r2SCAN meta-GGA predicts that Th4AmO10 (space group I4/mmm, No. 139) has a spin polarisation of current of 100 %.